Simulation summary

[DFT (PBEsol)] PbZn₂S₂Se (I4̄m2) (remark: doubtful): mean electronic relative permittivity = 7.716, long-wavelength refractive index (mean over directions) = 2.778
[DFT (PBEsol)] Na3Li5O4 (P-43m): mean electronic relative permittivity = 3.035, long-wavelength refractive index (mean over directions) = 1.742, birefringence (extraordinary less ordinary index) = 0.000
[DFT (PBEsol)] rock-salt PbTe (Fm-3m), +1.5% biaxial strain in the (001) plane, other dimensions held (remark: doubtful): mean electronic relative permittivity = 28.84, long-wavelength refractive index (mean over directions) = 5.370; vs experimental value: unstrained PbTe (Fm-3m): refractive index = 5.7 (infrared); unstrained PbTe (rock-salt, Fm-3m): electronic permittivity = 32.6
[DFT (PBE)] wurtzite AlSb, under biaxial strain of +2% in the (101̄0) plane (remark: doubtful): mean electronic relative permittivity = 12.19; vs experimental value: unstrained AlSb (zincblende, F-43m): electronic permittivity = 10.24 (from refractive index)
[DFT (PBEsol)] Mg₂HgSeTe₂ (I4̄m2) (remark: doubtful): mean electronic relative permittivity = 7.910, mean lattice thermal conductivity at 300 K = 1.721 W/(m K), lattice thermal conductivity across the c axis at 300 K = 2.128 W/(m K), mean lattice thermal conductivity at 300 K with a single isotope of each element = 1.741 W/(m K), long-wavelength refractive index (mean over directions) = 2.812
[DFT (PBEsol)] AlBP₂ (P3m1) (remark: doubtful): mean electronic relative permittivity = 10.13, long-wavelength refractive index (mean over directions) = 3.183
[DFT (PBEsol)] K3Li5S4 (P-43m): mean electronic relative permittivity = 3.728, long-wavelength refractive index (mean over directions) = 1.931, birefringence (extraordinary less ordinary index) = 0.000
[DFT (PBEsol)] HgZn2S3 (P3m1) (remark: doubtful): mean electronic relative permittivity = 7.736, long-wavelength refractive index (mean over directions) = 2.781